Computed values

Pt3Ge2Sb (P2_1) by DFT-r2SCAN => magnetic moment per formula unit 0.00 μB